Calculated properties

| formula | space group | system | theory | remark | result |
|---|---|---|---|---|---|
| rhombohedral PdZnF6 | R-3 | - | PET-OMAD-S (machine-learned potential) | - | bulk modulus 36 GPa |
| cubic Rb2HgNiF6 | Fm-3m | double counting: following, kelvin: 600 | PBEsol+DMFT at 600 K | - | magnetic ions' share of the states at the poorer edge of the gap by DMFT, taken as 0 if there is no gap or a wide band sets it 3 % |
| trigonal Y2CBr2 | P3m1 | - | HSE06 hybrid DFT | - | calculated band gap 1.43 eV |
| monoclinic La3PrFe4O12 | Pm | - | r2SCAN linear response, mean field | - | mean-field Néel temperature by linear response 897 K |
| monoclinic LiHgO | C2/m | - | rev-vdW-DF2 | - | net magnetic moment 0.00 μB per atom |
| orthorhombic CrAsS | Pmn21 | - | r2SCAN+rVV10, averaged at 300 K | - | mean hole mass 0.49 mₑ |
| tetragonal HgB2Se4 | I-4 | - | r2SCAN, with polar phonons by Feynman's polaron | - | mass of the electrons' large polaron 0.185 mₑ; mass of the holes' large polaron 0.831 mₑ |
| orthorhombic Ca2Cu2Ga | Immm | - | PBEsol with the coupling to phonons | - | Sommerfeld coefficient γ 6.77 mJ/(mol K²) |
| monoclinic LuI2Br | C2/m | - | HSE06 with spin-orbit coupling | - | band gap with spin-orbit coupling in HSE06 3.71 eV; spin splitting at the valence edge in HSE06 0.000 meV; Rashba coefficient of the valence edge in HSE06 0.00 eV Å; spin splitting at the conduction edge in HSE06 0.000 meV; Rashba coefficient of the conduction edge in HSE06 0.00 eV Å; valley splitting of the valence edge in HSE06 0.000 meV |
| SnSSe | - | sheet | r2SCAN+D3(BJ) | doubtful | electron affinity 5.37 eV |
| tetragonal Pd6PbSe2 | I4mm | - | PBEsol with the coupling to phonons | - | Sommerfeld coefficient γ 9.40 mJ/(mol K²) |
| orthorhombic SrPbCl4 | Pmn21 | - | r2SCAN+rVV10 | - | formation energy -2.20 eV per atom |
| orthorhombic CuBe | Cmcm | - | isotropic Eliashberg theory in PBEsol | - | superconducting temperature by isotropic Eliashberg theory 0.0 K |
| InGaAl2O6 | Cm | Cd substituting for In, 25% Cd | r2SCAN+D4 | - | net spin moment of the cell 1 μB; largest spin moment on one atom 0.135 μB |
| half-Heusler LuNiSb | F-43m | - | DFT (PBEsol) | - | bulk modulus 107 GPa |
| tetragonal LiSrBi2Br | P4/nmm | - | r2SCAN+rVV10 | - | least plasma energy over polarisations 1.75 eV; share of sunlight that a flat surface absorbs 26 %; plasmonic quality −ε1/ε2 at 633 nm 1.76; reflectance at 633 nm 69 %; transmittance of daylight through a film 10 nm thick 58 %; contrast of the reflectance between polarisations at 633 nm 64 points |
| zircon-type ScVO4 | - | - | r2SCAN meta-GGA | - | electron self-trapping energy 0.17 eV; depth of the self-trapped electron's level 1.05 eV |
| orthorhombic LiBe2F5 | Ccc2 | - | r2SCAN+rVV10 | - | lowest optical vibration 46 cm⁻¹; highest vibration at Γ, with the longitudinal shift 1000 cm⁻¹; total width of the hyperbolic ranges 359 cm⁻¹; lowest polar vibration 330 cm⁻¹ |
| AuGa2 | Fm-3m | - | r2SCAN meta-GGA | - | density of states within about 0.2 eV of the Fermi level 0.292 states/eV per atom; mean Fermi velocity 11.58 10⁵ m/s; Drude plasma energy (mean over directions) 7.738 eV; resistivity times mean free path, ρλ (mean over directions) 10.44 10⁻¹⁶ Ω m² |
| tetragonal Ti2TaNbRu4 | P4/mmm | (2+2) SL | MACE-MPA-0 (machine-learned potential) | - | volume 15.2 Å³ per atom |
| monoclinic Cs3Na2TiAs3 | C2/m | - | DFT (PBE) | - | density 3.89 g/cm³; energy above competing phases -73 meV/atom; cohesive energy 2.63 eV/atom |
| tetragonal ZnSn3O4 | P4mm | P = 6 GPa | DFT-LDA | doubtful: the gap is so narrow that the bands may be inverted | mean electron effective mass 0.41 electron masses |
| monoclinic K4MnO3I2 | C2/m | - | r2SCAN+rVV10 | - | density 2.87 g/cm³; energy above competing phases 27 meV/atom; cohesive energy 3.71 eV/atom |
| hexagonal diamond Si | - | strained +1.5% in shear between [1-100] and [11-20] | RPBE | - | lowest optical phonon at the zone centre (negative if imaginary) 105.8 cm⁻¹ |